DFT results

r2SCAN meta-GGA gives tetragonal Ti5CoGa4 in P4/mmm a cell volume V (10 atoms) of 150.3 Å³.

MACE-MPA-0 (machine-learned potential) predicts that HfSnO4 in C2/c has a cell volume V (Z = 4) of 279.3 Å³.

r2SCAN meta-GGA predicts that trigonal Cd3SSe2 in P3m1 has a unit cell volume (Z = 2) of 332.1 Å³.

mBEEF gives monoclinic RbKScSbTe4 in P2/m a unit cell volume (Z = 1) of 284.4 Å³.

r²SCAN+rVV10 predicts that FeGa31Sb24As8 in Cm has a volume of the unit cell (Z = 2) of 3433 Å³.

r2SCAN meta-GGA gives Ag5In in R32 a unit cell volume (hexagonal axes) of 323.2 Å³ and a number of formula units Z of 3.

r2SCAN meta-GGA predicts that tetragonal Ca2Rh3PtGe4 in P-4m2 has a cell volume of 179.5 Å³, a number of atoms in the cell of 10 and a volume per atom of 17.95 Å³.

DFT (PBEsol) predicts that rhombohedral CdZn4Se5 in R3m has a unit cell volume (hexagonal axes) of 706.2 Å³ and a number of atoms in the cell of 30.